Computed values

DFT (r2SCAN) gives tetragonal La₆Sn₃N₂ (No. 139) a density of states at the Fermi energy of 0.14 per eV per atom.

DFT (r2SCAN) gives hexagonal ScIrAs (No. 189) a formation energy per atom of -1.07 eV per atom.